* La2CoGa2 intermetallic (No. 2): r²SCAN B/G 2.12, longitudinal elastic wave velocity (v_l) 3.60 km/s, S-wave velocity V_S 1.94 km/s, average sound velocity 2.16 km/s, Θ_D 224 K, minimum lattice thermal conductivity κ_min 0.50 W/(m K)
* B1 calcium selenide: LDA calculated bandgap 1.70 eV; vs experiment: band gap 3.85 eV (NaCl structure, 2 K, indirect, X-Gamma)
* silver manganese indium telluride AgMn2InTe4 (No. 121), +1.5% biaxial strain in (001), no Poisson relaxation: DD-RSH-CAM calculated bandgap 2.04 eV
* Cs2ReO2F4 (No. 12): r²SCAN m*_DOS (electrons) 15 m0, effective density of states in the conduction band at 300 K 1.4e+21 cm⁻³, gap to the next-higher conduction band in the same spin channel 0.80 eV, energy distance to the bottom of the conduction band of opposite spin 0.53 eV, effective hole mass 27 m0, m_h* (DOS) 19 m0
* Rb2Pt3NpS6 (Fmmm): r2SCAN+rVV10 size of the spin moment per neptunium atom with spin-orbit interaction included 2.73 Bohr magnetons
* V2GaS4 (I41/amd), -2% uniaxial strain along [110]: PBEsol+DMFT largest long-lived d-shell local moment in the paramagnetic state 2.362 Bohr magnetons, highest instantaneous on-site magnetic moment of the d electrons 2.674 Bohr magnetons
* ordered Sc0.25In0.25Al0.5N (No. 10), biaxial ε_∥ = -1%, (001) plane: MS2 calculated smallest direct gap 2.282 eV
* R32 Ni3Se2(01-12) on P42/nmc ZrO2(001), fit 4: r2SCAN+rVV10 shortest interfacial contact distance 1.90 Å, interface dipole 0.0411 eV
* C7H12N4O3S (No. 4): r2SCAN+rVV10 energy separation between the two highest valence bands 0.00 eV
* GaCr3S6 (I41/amd): r²SCAN cell volume per atom 18.5 Å³/atom
* WC-type zirconium monotelluride: PET-MAD-S 1.6 (machine-learned potential) formation energy per atom -1.06 eV atom⁻¹
* Na2DyWO4(PO4) (No. 73): r²SCAN energy separation between the two highest valence bands 0.00 eV